DFT results

Calculations on KRaUO4 (space group No. 107) with r2SCAN+U shifted to the HSE06 gap yield a refractive index n (λ → ∞) of 1.89, a high-frequency dielectric constant ε_∞ of 3.57, an optical constant n at 589 nm of 1.92, a static electronic birefringence of 0.069, a double refraction for 589 nm light of 0.071 and an Abbe value of 37.
With r²SCAN, we obtain for Hf2MnAu (space group P4/mmm) a Néel temperature T_N of 1260 K, a MFA critical temperature T_c of 1800 K, a Weiss temperature of 1610 K, a total magnon bandwidth W_mag of 702 meV and a spin-wave velocity v_sw (maximum) of 46 km/s.
Calculations on Ca2MgGa2 (space group No. 12) with r²SCAN yield an interband part of Im ε(ω) at a photon energy of 3 eV of 7.8 and an interband part of Im ε(ω) at a photon energy of 5 eV of 4.8.
Calculations on AgCd2InSe4 (space group No. 121) (absolute temperature 300 K) with r2SCAN+rVV10 yield a cutoff frequency for 50% of the phonon heat transport of 22 1/cm and a cutoff frequency for 90% of the phonon heat transport of 84 1/cm.